RbY₂InSe₄ (P-6m2, hexagonal) / r²SCAN+rVV10 / electron effective mass: 0.75 electron masses